First-principles data

compound  symmetry  functional  lowest principal resistivity ρ$_{min}$ at 300 K (phonon scattering only) [μΩ cm]  magnitude of the mean phonon-limited current spin polarization [%]  max. current spin polarization P$_{max}$ over all directions (e–ph scattering only) [%]
AlB2-type manganese diboride  #191  GGA-PBEsol  20.89  0.00  0.00